{"compound": "Mo₂S₁₀Sn₂W", "space_group": "P1, No. 1", "system": "Bi dopant on a Sn site, 1 in 4", "method": "DFT (LDA)", "remark": "doubtful: it includes the strain energy of another functional's geometry", "substitution energy [eV]": 0.60}
{"compound": "Hf₂S₁₀SnTi₂", "system": "Cl dopant on a S site (next to 1 Sn and 2 Ti) in a sheet, 1 in 30", "method": "r2SCAN+rVV10", "substitution energy [eV]": -1.01}
{"compound": "SrGa2Al6", "space_group": "P4/mmm", "system": "Ni substituting for Al (site 2 of 3), 1 in 24", "method": "WC", "remark": "doubtful: it includes the strain energy of another functional's geometry", "substitution energy [eV]": -0.61}
{"compound": "Nb₄RuV", "space_group": "P4/mmm, No. 123", "system": "Cu dopant on a Ru site, 1 in 4", "method": "DFT-HSE06", "substitution energy [eV]": 2.15}
{"compound": "WFeCo2", "space_group": "P4/mmm", "system": "Mo substituting for W, 1 in 8", "method": "PET-OMAD-S (machine-learned potential)", "substitution energy [eV]": 0.14}
{"compound": "In₄SSe₂Te", "space_group": "Pm, No. 6", "system": "Sn dopant on an In site (site 4 of 8), 1 in 16", "method": "HSE06+D3(BJ)", "substitution energy [eV]": 1.45}
{"compound": "In7GaAs4Sb4", "space_group": "Pm", "system": "Si substituting for As (site 1 of 4), 1 in 8", "method": "DFT (LDA)", "remark": "doubtful: it includes the strain energy of another functional's geometry", "substitution energy [eV]": 0.97}
{"compound": "Ba2RuIrGa6", "space_group": "Fm-3m", "system": "Al substituting for Ga, 1 in 24", "method": "DFT-r2SCAN", "substitution energy [eV]": 0.03}